Calculated properties

| Formula | Space group | Theory | Remark | Result |
|---|---|---|---|---|
| In2 La6 Pd1 | #189 | MACE-MPA-0 (machine-learned potential) | - | unit cell volume (Z = 1) 286.4 Å³ |
| Al4 As3 Ga4 P5 | #25 | PET-OMat-S (machine-learned potential) | - | unit cell volume 349.9 Å³; number of formula units Z 1 |
| N1 Nb13 Zr1 | #123 | r²SCAN | - | cell volume (Z = 1) 261.0 Å³ |
| Br6 I3 Li1 Na2 | #12 | BLYP | - | conventional cell volume (Z = 2) 950.5 Å³ |
| Cu1 Ge2 Pd1 Si2 | #160 | r2SCAN+rVV10 | - | volume of the conventional unit cell (hexagonal axes) 293.1 Å³; number of atoms in the cell 18 |
| Cd1 K1 Li1 O2 | #156 | MACE-MPA-0 (machine-learned potential) | - | conventional cell volume 76.16 Å³; number of formula units Z 1 |
| Ge1 Hf3 N2 | #194 | r2SCAN+rVV10 | - | conventional cell volume 165.6 Å³; number of atoms in the cell 12 |
| Si3 U1 | #221 | PET-OMATPES (a learned potential that was trained on r2SCAN), at its own relaxed structure and not DFT's | - | cell volume V 64.32 Å³; number of formula units Z 1 |
| SnSi3 | R3 | PBEsol | - | unit cell volume (hexagonal axes) 830.5 Å³; number of atoms in the cell 36 |
| FeNiPt5 | Imm2 | EAM (force field) | - | cell volume (Z = 2) 192.1 Å³ |
| As16Te3 | R-3m | r2SCAN+rVV10 | - | unit-cell volume (hexagonal axes) 1337 Å³; number of formula units Z 3; volume per atom 23.45 Å³ |
| CsCl-type VFe | - | r²SCAN | doubtful | cell volume V 25.25 Å³; number of atoms in the cell 2 |
| Ca2 Mg4 Zn3 | #12 | r²SCAN | - | conventional cell volume 414.2 Å³; number of formula units Z 2 |
| As7 Ni12 Y2 | #174 | r²SCAN | - | volume of the unit cell 284.8 Å³; number of atoms in the cell 21; volume per atom 13.56 Å³ |
| C2 Ga1 Hf4 In1 | #187 | r²SCAN | - | unit-cell volume 135.1 Å³; number of atoms in the cell 8 |
| Cr2NbN3 | Immm | r²SCAN | - | unit-cell volume (12 atoms) 115.0 Å³; volume per atom 9.580 Å³ |